Computed values

Within r2SCAN+rVV10, a fcc Pt(111)/monoclinic As2Te3(100) junction is found to have a d_min (film–substrate) of 2.37 angstrom and an interfacial dipole of 1.32 eV. Within r2SCAN+rVV10, a cubic C(110)/orthorhombic YF3(010) junction is found to have a d_min (film–substrate) of 2.68 angstrom. Im-3m Cr(100) on P63/mmc BN(0001) was studied in r2SCAN+rVV10, where its d_min (film–substrate) equals 2.28 angstrom and its interfacial dipole equals 1.40 eV. Within r2SCAN+rVV10, Im-3m Nb(110) on I4/mmm Bi2O2Se(101) is found to have a d_min (film–substrate) of 2.05 angstrom. a fcc Ni(100)/cubic MgTe2(100) junction was studied in r2SCAN+rVV10, where its d_min (film–substrate) equals 2.37 angstrom and its interfacial dipole equals 0.638 eV. P4/mmm BaNb4O6(001) on I-42d CuGaTe2(110) was studied in r2SCAN+rVV10, where its d_min (film–substrate) equals 3.36 angstrom and its interfacial dipole equals -3.34 eV. Within r2SCAN+rVV10, a MAX-phase Zr2InN(0001)/tetragonal ScVO4(101) junction is found to have a d_min (film–substrate) of 2.01 angstrom and an interfacial dipole of 1.19 eV. Within r2SCAN+rVV10, a tetragonal TaAs(001)/tetragonal Hf5Te4(110) junction is found to have a d_min (film–substrate) of 2.66 angstrom. Within r2SCAN+rVV10, Fm-3m NbN(100) on F-43m HfPdSn(100) is found to have a d_min (film–substrate) of 2.07 angstrom and an interfacial dipole of -0.99 eV. a cubic TiC(100)/fluorite CaF2(110) junction was studied in r2SCAN+rVV10, where its d_min (film–substrate) equals 2.08 angstrom and its interfacial dipole equals 1.65 eV. Within r2SCAN+rVV10, a monoclinic MoO2(010)/monoclinic Ga2O3(100) junction is found to have a d_min (film–substrate) of 2.45 angstrom and an interfacial dipole of -0.235 eV. Within r2SCAN+rVV10, a tetragonal MnGa(001)/tetragonal CuBSe2(101) junction is found to have a d_min (film–substrate) of 2.49 angstrom. a trigonal Ag2F(10-10)/trirutile MgSb2O6(001) junction was studied in r2SCAN+rVV10, where its d_min (film–substrate) equals 2.03 angstrom and its interfacial dipole equals -1.54 eV. Within r2SCAN+rVV10, R32 Ni3Se2(01-12) on I-42d AgInSe2(110) is found to have a d_min (film–substrate) of 2.34 angstrom and an interfacial dipole of 0.05 eV. a cubic MgAl2O4(100)/cubic BaSnO3(100) junction was studied in r2SCAN+rVV10, where its d_min (film–substrate) equals 1.90 angstrom. a bcc Ta(110)/tetragonal Ba3TiS5(001) junction was studied in r2SCAN+rVV10, where its d_min (film–substrate) equals 2.49 angstrom and its interfacial dipole equals 0.998 eV.